| Compound | Space group | Case | experimental value | Functional | Remark | Result |
|---|---|---|---|---|---|---|
| MnTi2S6 | P-3m1 | (0001) surface, ending in S over Ti, S, S and Mn, from the bulk band edges | - | r²SCAN+rVV10 | - | E_vac − E_CBM 5.91 eV |
| Ga2 Hf1 Ru3 | P3̄m1 | - | - | DFT-r2SCAN | - | bare intraband plasma frequency ħω_p 4.34 eV; minimum unscreened ħω_p over polarizations 3.81 eV; lowest-energy plasmon 21.22 eV; solar absorptance of an opaque sample 50 %; luminous transmittance of a 10 nm thick film 27 %; spectral extent of optical hyperbolicity 0.00 eV |
| Ir2 Si3 | P6₃/mmc | wavelength: 633, thickness: 10 | - | DFT-r2SCAN | - | smallest eigenvalue of the plasma frequency tensor 4.25 eV; ωp,mid/ωp,max (principal values) 1; R(633 nm) 46 %; quasi-static Q_LSPR (−ε1/ε2) at 633 nm 0.03; perceptual lightness L* 72; a* (CIE 1976 L*a*b*) -3 |
| Fe1 Ni4 | Immm | - | - | DFT-PBEsol | - | longitudinal acoustic velocity (polycrystalline average) 6.323 km/s; isotropic aggregate VS 3.409 km/s; Debye characteristic temperature from elastic data 516.5 K |
| PrPdGa | Pnma | - | - | DFT-r2SCAN | - | real permittivity ε′ at 633 nm -5.5; imaginary part of the relative permittivity at 633 nm 15 |
| F6 In2 Zr1 | P3̄m1 | - | - | r²SCAN+rVV10 | - | ab-plane hole mass 0.23 m_e; hole mass parallel to the c-axis 12 m_e |
| Al1 Mn1 Si1 | I4mm | - | - | DD-r²SCANH | - | calculated energy gap 1.31 eV |
| Ag2Au9Zn | P4/mmm | - | - | DFT-r2SCAN | - | bare intraband plasma frequency ħω_p 7.58 eV; minimum unscreened ħω_p over polarizations 7.42 eV; quasi-static Q_LSPR (−ε1/ε2) at 633 nm 4.4; solar absorptance of an opaque sample 19 %; luminous transmittance of a 10 nm thick film 59 %; spectral extent of optical hyperbolicity 0.00 eV |
| TmAu2 | I4/mmm | - | - | HSE06, corrected for spin-orbit coupling | - | heat of formation -0.91 eV atom⁻¹ |
| As2 Ba1 Cu4 | Cmmm | +1.2% biaxial strain in the (100) plane | - | DFT-HSE06 | - | calculated energy gap 0.00 eV |
| sodium hydrogen selenide | P4/nmm | - | NaHSe (II, R-3m): formation enthalpy -27.8 kcal/mol | BEEF-vdW | doubtful: it relaxed to a cell whose proportions differ from the given one's by over 8% | heat of formation -0.57 eV atom⁻¹ |
| Ag2 As1 Br6 K1 | R3 | - | - | r²SCAN+SOC | - | valence-band spin splitting Δv 4 meV; linear-in-k valence-band spin-splitting parameter 0.09 eV Å; conduction-band spin splitting 4 meV; SOC-induced spin-splitting parameter α (conduction band) 0.15 eV Å |
| Cd1 Ge1 In2 P4 | I4̄2m | - | - | DFT-HSE06 | - | V/N 24.1 Å3/atom |
| BaBiVO5 | P-1 | - | - | DFT-r2SCAN | - | Pugh's ratio B/G 1.45; vl 3.28 km/s; transverse sound velocity 1.97 km/s; mean sound velocity vm 2.18 km/s; θ_Debye 251 K; minimum phonon thermal conductivity 0.60 W/mK |
| xenotime-type lutetium arsenate | - | at 300 K | - | DFT-r2SCAN | - | phonon frequency below which 50% of the heat is carried 65 cm-1; phonon frequency below which 90% of the heat is carried 156 cm-1 |
| Sn4 Y1 | Imma | - | - | DFT-r2SCAN | - | bare intraband plasma frequency ħω_p 4.92 eV; minimum unscreened ħω_p over polarizations 4.83 eV; lowest-energy plasmon 13.76 eV; quasi-static Q_LSPR (−ε1/ε2) at 633 nm 0.91; solar absorptance of an opaque sample 23 %; luminous transmittance of a 10 nm thick film 16 % |
| Cu3Ni3S8 | R-3m | - | - | DFT-r2SCAN | - | free-carrier plasma frequency 2.78 eV; rms electron group velocity at EF 3.02 ×10⁵ m/s; λ × ρ0 21.0 ×10⁻¹⁶ Ω m²; ωp,min 2.55 eV; ħω_p (max) 2.89 eV; ρλ product along the best axis 19.3 ×10⁻¹⁶ Ω m² |
| (TiₓV₁₋ₓ)₂AlC (x = 0.25) | P6₃/mmc | randomly substituted solid solution | - | DFT-r2SCAN | - | mean separation between nearest-neighbor titanium and carbon atoms 2.08 Å; mean separation between nearest-neighbor vanadium and carbon atoms 2.02 Å |
| Sb1 Ti1 V1 | P3̄m1 | - | - | DFT-r2SCAN | - | magnetization M 0.08 Bohr magnetons per atom |
| Ba4Sb6O19 | I23 | F on O's site, site 2a at 0 0 0 | - | DFT-HSE06 | further charges may be stable | (+1/0) level relative to the valence band maximum 2.73 eV; (+1/0) level's depth below the conduction band minimum 0.05 eV |
| non-crystalline As₄₉Se₅₁ | - | - | - | DFT-HSE06 | a learned potential made the glass | calculated energy gap excluding band tails 2.057 eV |
| Co1 Cu3 Ga4 Y2 | P4̄m2 | - | - | r²SCAN+SOC | - | orbital moment of Co for c-axis magnetisation 0.068 Bohr magnetons; orbital magnetic moment of cobalt with spins along the a axis 0.071 Bohr magnetons |
| Ca1 Ga1 Ir1 Zn1 | C2/m | - | - | DFT-r2SCAN | - | modulus of rigidity 30.8 GPa; modulus of elasticity 81.0 GPa; lateral contraction ratio ν 0.32; crystallographic density Dx 8.07 g cm⁻³; bulk modulus −V(∂P/∂V) 72.3 GPa; elastic anisotropy index Aᵁ 1.3 |
| SnTiGe2Te2 | P4mm | - | - | DFT-HSE06 | - | V/N 22.2 Å3/atom |
| In1 Sc2 Zr1 | P4/mmm | -2% biaxial strain in the (001) plane | - | DFT-HSE06 | - | min. optical phonon freq. at Γ (imag. as negative) 109.0 cm-1 |
| Cr1 O4 Ru1 | Cmmm | - | - | r²SCAN+U | - | Cr 3d PDOS at EF (states/eV/Cr atom) 0.47; Ru 4d PDOS at EF (states/eV/Ru atom) 0.69; O 2p PDOS at EF (states/eV/O atom) 0.21 |
| P4/nmm BiOBr(001) on top of P4/nmm PbClF(001) | - | - | - | r²SCAN+rVV10 with HSE06 band edges | - | valence band offset ΔEv (positive if lower in PbClF) 0.138 eV; conduction band offset ΔEc (positive if lower in PbClF) -1.35 eV |
| Br6 Cd1 K1 Tm1 | P3̄1c | - | - | r²SCAN+rVV10 | - | electron mass m* in the basal (ab) plane 0.59 m_e; electron effective mass me* along the c direction 3.2 m_e |
| Np1 Sn2 Te6 Tl3 | C2/m | - | - | r²SCAN+rVV10 | - | V/N 34.1 Å3/atom |
| Hg1 S4 Te1 Zn4 | R3m | - | - | PET-MAD-S 1.6 (machine-learned potential) | - | VRH shear modulus G 25.97 GPa; aggregate Young's modulus Y (VRH) 68.54 GPa; c11 97.82 GPa; c12 47.38 GPa; c13 39.33 GPa; c33 123.0 GPa |
| Mg1 Ru1 Sc1 Y1 | P4mm | - | - | DFT-r2SCAN | - | real permittivity ε′ at 633 nm 1.0; imaginary part of the relative permittivity at 633 nm 21 |
| pyroxene-type BiGaO₃ | - | neutral missing Ga atom | - | DFT-r2SCAN | - | change in total cell magnetization due to one vacancy 1 Bohr magnetons |